{"formula": "ordered Ba0.5Ca2.5As2", "sg": "C2/m, #12", "xc": "r2SCAN+rVV10", "stiffness matrix element C44 [GPa]": 27.2, "stiffness matrix element C55 [GPa]": 11.3, "stiffness matrix element C66 [GPa]": 27.6, "stiffness matrix element C15 [GPa]": -4.4, "stiffness matrix element C25 [GPa]": -0.9, "stiffness matrix element C35 [GPa]": -1.1}
{"formula": "Sc7Ni2Ga", "sg": "Cmc21, #36", "xc": "DFT (r2SCAN)", "ρ [g/cm^3]": 4.02, "E_hull (compound itself excluded from the hull) [meV per atom]": 78, "cohesive energy E_c [eV per atom]": 4.35, "N(E_F) [per eV per atom]": 0.97}
{"formula": "CdN6", "sg": "C2, #5", "xc": "DFT-LDA", "electron band mass [m0]": 0.70}
{"formula": "Nb2Mo2O11", "sg": "P21/c, #14", "case": "interstitial copper atom (Cu_i)", "xc": "DFT (r2SCAN)", "lattice volume expansion due to a single copper interstitial [Å^3]": 3.9, "change in total magnetic moment of the cell on adding one Cu atom [μB]": 0.00}